First-principles data

formula	symmetry	method	remark	result
B3 BeSe	-	DFT-PBEsol	-	volume of the conventional unit cell (Z = 4) 134.9 Å³
TlCa2SbTe4	Cmmm	DFT-r2SCAN	-	unit cell volume (Z = 2) 533.1 Å³; volume per atom 33.32 Å³
trigonal Ca₂SrP₂	P3̄m1	DFT-r2SCAN	-	unit cell volume (Z = 1) 143.2 Å³
cubic TiCrSr₂O₆	Fm3̄m	DFT-r2SCAN	-	cell volume V (Z = 4) 462.8 Å³
trigonal AlGeP	P3m1	PET-MAD-S 1.6 (machine-learned potential)	-	unit-cell volume (6 atoms) 128.3 Å³
monoclinic MnCdGeO₅	C2/c	PBE+U	-	volume of the conventional unit cell (32 atoms) 383.0 Å³
tetragonal Cu₂CaSiS₄	I4̄2m	r2SCAN+rVV10	-	volume of the unit cell (16 atoms) 307.8 Å³
hexagonal ZrSiC₂	P6₃mc	DFT-PBE	-	cell volume V (8 atoms) 107.6 Å³; volume per atom 13.45 Å³
orthorhombic Ti₂CaBaO₆	Amm2	rigid-ion Morse (force field)	doubtful	unit cell volume 242.3 Å³; number of formula units Z 2; volume per atom 12.11 Å³
rhombohedral PaAg₃Rb₂Br₁₂	R3̄m	r2SCAN+rVV10	-	unit-cell volume (hexagonal axes) 2176 Å³; number of atoms in the cell 54
monoclinic In₂Ba₈Si	C2/m	DFT-r2SCAN	-	unit cell volume (22 atoms) 992.2 Å³
orthorhombic AcLuS₃	Pnma	DFT-r2SCAN	-	volume of the unit cell 479.8 Å³; number of atoms in the cell 20
trigonal PbCa₂I₆	P3̄1m	DFT (LDA)	-	unit-cell volume 339.5 Å³; number of atoms in the cell 9; volume per atom 37.72 Å³
rutile SnO₂	P4₂/mnm	DFT-PBE	-	unit cell volume (Z = 2) 75.22 Å³; volume per atom 12.54 Å³
rhombohedral BSiAsN₄	R3	DFT-HSE06	-	cell volume V (hexagonal axes, 21 atoms) 268.9 Å³; volume per atom 12.80 Å³
monoclinic VTi₃Si₈	Cm	DFT-r2SCAN	-	cell volume (24 atoms) 331.3 Å³
CsCl-type AuTm	-	vdW-DF3-opt2	-	conventional cell volume 43.46 Å³; number of formula units Z 1; volume per atom 21.73 Å³
trigonal IrNaSe₂	P3̄m1	GAM	-	volume of the conventional unit cell 86.81 Å³; number of atoms in the cell 4
Ba6AlSnSb	P-6	DFT-r2SCAN	-	unit cell volume (9 atoms) 392.6 Å³; volume per atom 43.63 Å³
SrCaPd2Ga2	P-3m1	DFT-PBEsol	-	cell volume (6 atoms) 130.6 Å³
K2IrMoO6	P4/mmm	DFT-PBE	-	volume of the unit cell (10 atoms) 122.7 Å³
trigonal Al₂Zn₃Te₆	P31m	HSEsol	-	cell volume (11 atoms) 325.7 Å³; volume per atom 29.61 Å³
ZrN	P63/mmc	LAK	-	volume of the unit cell 49.61 Å³; number of formula units Z 2
rhombohedral OsCa₃LiO₆	R3̄c	PBE+D3	-	unit-cell volume (hexagonal axes, Z = 6) 791.3 Å³
La2NiS	Cmcm	DFT-r2SCAN	-	unit cell volume (16 atoms) 396.6 Å³; volume per atom 24.79 Å³
cubic In₃La	Pm3̄m	r2SCAN0	-	unit cell volume (Z = 1) 107.4 Å³
triclinic ScPSe₃S	P1̄	r2SCAN+rVV10	-	unit cell volume 292.8 Å³; number of formula units Z 2
rhombohedral YNaSSe	R3m	DFT-PBEsol	-	cell volume V (hexagonal axes) 281.9 Å³; number of formula units Z 3
trigonal LiGe₂BrCl₂	P3̄m1	r2SCAN+D4	-	volume of the unit cell 322.3 Å³; number of atoms in the cell 12
cubic SnPdAuAg	F4̄3m	DFT-r2SCAN	-	volume of the unit cell 283.9 Å³; number of formula units Z 4
orthorhombic TiSc₄Se₃	Cmmm	PET-OMat-S (machine-learned potential)	not the ground state	unit cell volume 342.0 Å³; number of atoms in the cell 16
tetragonal In₂PSb	I4̄2d	DFT-r2SCAN	-	cell volume 481.4 Å³; number of formula units Z 4